Calculated properties

WZrAl metallic glass (atomic ratio W:Zr:Al = 48:38:14) by DFT (r2SCAN) (remark: a learned potential made the glass) => vibrational contribution to the entropy at 300 K 4.32 k_B per atom, energy of zero-point motion 29.5 meV per atom